Simulation summary

cubic calcium metasilicate perovskite [Pm-3m, No. 221] ((001) plane strained biaxially by -2.25%) was studied in HSE06 hybrid DFT, where its theoretical band gap equals 6.14 eV.